Simulation summary

With mBEEF, we obtain for ordered K1.5Rb0.5Se0.5Te0.5 [R3m] a unit cell volume (hexagonal axes, 18 atoms) of 784.3 Å³.
With PBE, we obtain for ordered Zr0.5Ti0.5N [P4/mmm] a unit cell volume (4 atoms) of 43.98 Å³ and a volume per atom of 11.00 Å³.
With r²SCAN+rVV10, we obtain for C12H18ClIrO [P-1] a unit cell volume (Z = 2) of 617.8 Å³.
With RPBE+U, we obtain for Zn2ZrTiO6 [C2/m] a unit cell volume of 264.9 Å³ and a number of atoms in the cell of 20.
With WC, we obtain for Zn6S2Se3Te [P3m1] a unit cell volume of 266.4 Å³, a number of formula units Z of 1 and a volume per atom of 22.20 Å³.
Calculations on LaCo13 [Fm-3c] with r2SCAN yield a unit cell volume of 1410 Å³ and a number of formula units Z of 8.
Calculations on Zn2BeO3 [Imm2] with r2SCAN yield a unit cell volume (Z = 2) of 119.3 Å³.
With MACE-MPA-0 (machine-learned potential), we obtain for RhCo [P-6m2] a unit cell volume of 103.0 Å³, a number of atoms in the cell of 8 and a volume per atom of 12.88 Å³.
With LDA, we obtain for ZrAu [Pm-3m] a unit cell volume (Z = 1) of 37.98 Å³.
Calculations on CrAu2Pd [P4/mmm] with BEEF-vdW yield a unit cell volume of 68.38 Å³ and a number of atoms in the cell of 4.
With HSE06, we obtain for Mg2ScPt3 [P4/mmm] a unit cell volume of 97.84 Å³ and a number of formula units Z of 1.
Calculations on ScAuAg [P4/nmm] with r2SCAN yield a unit cell volume (6 atoms) of 111.0 Å³.
Calculations on Sn4CdSe2Te3 [R3m] with HSE06 yield a unit cell volume (hexagonal axes) of 886.4 Å³ and a number of formula units Z of 3.
With r²SCAN+rVV10, we obtain for RbGe3As3 [Pnma] a unit cell volume of 730.8 Å³ and a number of formula units Z of 4.
With r²SCAN+rVV10, we obtain for K2Zn6O7 [P42/mnm] a unit cell volume (30 atoms) of 383.4 Å³ and a volume per atom of 12.78 Å³.
With r2SCAN, we obtain for Sc10Ga3Sb3 [P-62m] a unit cell volume of 350.4 Å³ and a number of atoms in the cell of 16.